We ran r²SCAN on tetragonal LaAuZnGa2 in No. 119 (remark: metallic, and in good metals electrons carry most of the heat) and found that its electronic contribution to the thermal conductivity at 300 K (Wiedemann–Franz law) is 43 W/m-K, its bulk/shear modulus ratio is 2.14, its longitudinal sound velocity vL is 4.07 km/s, its transverse acoustic velocity is 2.18 km/s, its mean sound velocity vm is 2.44 km/s, its Debye temperature is 266 K and its minimum lattice thermal conductivity is 0.63 W/m-K.
When hexagonal WRu7 in No. 187 (at 300 kelvin) is calculated with r²SCAN (remark: metallic, and in good metals electrons carry most of the heat; the lattice part leaves out scattering by electrons, so may be too high), the electronic contribution to the thermal conductivity at 300 K (Wiedemann–Franz law) is 51 W/m-K, the κL along a is 18 W/m-K, the κL along b is 18 W/m-K and the lattice thermal conductivity along the c axis is 21 W/m-K.